Computed values

orthorhombic TiSiGe [Amm2], -0.75% equibiaxial strain in (010); HSE06; computed band gap: 0.00 eV